Calculated properties

Calculations on Li₂ThSe₃ (R-3, No. 148) with rev-vdW-DF2 yield a volume of the conventional unit cell (hexagonal axes, Z = 6) of 862.2 Å³ and a volume per atom of 23.95 Å³.
Calculations on InBiV₂O₈ (I-4m2, No. 119) with mBEEF yield a cell volume (24 atoms) of 320.1 Å³ and a volume per atom of 13.34 Å³.
Calculations on LuCuSb₂ (P4/nmm, No. 129) with r2SCAN yield a unit cell volume of 175.9 Å³ and a number of formula units Z of 2.
Calculations on CsTh6Al9Si7As2 (P-6m2) with r2SCAN yield a cell volume V (Z = 1) of 564.8 Å³.
With r2SCAN, we obtain for V7O15 (P1) a unit cell volume of 311.5 Å³, a number of formula units Z of 1 and a volume per atom of 14.16 Å³.
Calculations on Cs₂P₂S₆ (Immm, No. 71) with r2SCAN yield a volume of the unit cell of 632.0 Å³ and a number of atoms in the cell of 20.
With r2SCANh, we obtain for ZnMo₃Te₂Se₂ (P1, No. 1) a conventional cell volume of 353.6 Å³ and a number of atoms in the cell of 16.
With PBEsol, we obtain for Os2Rh5Cu (I4/mmm) a unit cell volume (Z = 2) of 214.7 Å³.